DFT results

We ran r2SCAN on Ta2AuAl [Pmmm] and found that its conventional cell volume is 67.56 Å³ and its number of atoms in the cell is 4. We ran MACE-MPA-0 (machine-learned potential) on CsCl-type FeRh and found that its cell volume V (Z = 1) is 27.45 Å³. When Ce3Pt5Si [Imma] is calculated with r2SCAN, the unit cell volume (Z = 4) is 720.7 Å³. When K2PO3F [Pnma] is calculated with r2SCAN, the unit-cell volume (Z = 4) is 451.6 Å³ and the volume per atom is 16.13 Å³. When B2 PdAl [Pm-3m] is calculated with r2SCAN, the volume of the unit cell (Z = 1) is 28.42 Å³. We ran PBEsol on Ta3Nb3PdPt [R3] and found that its cell volume V (hexagonal axes, Z = 3) is 405.1 Å³ and its volume per atom is 16.88 Å³. When CuMg2GaTe4 [I-42m] is calculated with r2SCAN, the conventional cell volume is 487.7 Å³ and the number of formula units Z is 2. When ZrGeO4 [P21/c] is calculated with MACE-MPA-0 (machine-learned potential), the volume of the conventional unit cell is 126.5 Å³ and the number of atoms in the cell is 12. When V5Fe [Cmmm] is calculated with HISS, the unit-cell volume (12 atoms) is 147.1 Å³. When CsMgRuCl6 [P312] is calculated with r²SCAN+rVV10, the volume of the unit cell (Z = 1) is 266.5 Å³ and the volume per atom is 29.61 Å³. When AgHg2GaSe3S [Cm] is calculated with HSE06, the unit cell volume is 422.1 Å³ and the number of atoms in the cell is 16. We ran r2SCAN on ScZr2Co [Pnma] and found that its volume of the conventional unit cell (16 atoms) is 322.9 Å³.